With HSE06, we obtain for an oxygen vacancy (VO) in monoclinic Ca5(BO3)3F in Cm (at (0.43, 0.23, 0.24) on the 4b Wyckoff position) (remark: further charges may be stable) an ε(2+/+) − Ev of 3.07 eV, an Ec − ε(2+/+) of 2.97 eV, an ε(+/0) − Ev of 3.43 eV and an Ec − ε(+/0) of 2.61 eV.

Calculations on monoclinic Na2NdPmTe4 in P2/m with r2SCAN+rVV10 shifted to the HSE06 gap yield a refractive index extrapolated to infinite wavelength of 2.66, an ε_inf of 7.06, a n(589 nm) of 3.07, an optical anisotropy Δn in the long-wavelength limit of 0.175, a birefringence at 589 nm of 0.337 and an optical absorption edge at 1 μm⁻¹ (direct transitions only) of 2.65 eV.